Simulation summary

* NiV3O8 (space group P1): r²SCAN+U and HSE06 (remark: signs depend on the cell's orientation) piezoelectric stress coefficient e31 0.61 C/m², piezoelectric stress coefficient e32 0.23 C/m², piezoelectric stress coefficient e33 1.09 C/m², piezoelectric stress coefficient e34 -0.31 C/m², piezoelectric stress coefficient e35 0.06 C/m², piezoelectric stress coefficient e36 0.17 C/m²